Calculations on rhombohedral Ca3O9W2 (space group No. 166) with PET-MAD-S 1.6+D3(BJ) (machine-learned potential) yield a cell volume V (hexagonal axes, 42 atoms) of 496.2 Å³.

Calculations on rhombohedral As3GaIn3Sb (space group No. 160) with DFT (PBEsol) yield a unit cell volume (hexagonal axes) of 678.7 Å³, a number of formula units Z of 3 and a volume per atom of 28.28 Å³.

With DFT (PBEsol), we obtain for InNbO4 (space group C2/m) a volume of the conventional unit cell (24 atoms) of 341.6 Å³.

Calculations on α-Fe2O3 with revTPSS yield a cell volume (hexagonal axes, 30 atoms) of 298.5 Å³ and a volume per atom of 9.950 Å³.

Calculations on tetragonal KLi2PS4 (space group No. 121) with DFT (r2SCAN) yield a unit cell volume of 343.7 Å³ and a number of formula units Z of 2.

With DFT (r2SCAN), we obtain for monoclinic CaN6Y2Zr3 (space group No. 12) a conventional cell volume (24 atoms) of 315.4 Å³.

With DFT (PBEsol), we obtain for trigonal CdTe3Zn2 (space group No. 156) a conventional cell volume (Z = 1) of 179.5 Å³.

With r2SCAN+D3(BJ), we obtain for orthorhombic Se3Y2 (space group No. 70) a cell volume V (80 atoms) of 2280 Å³.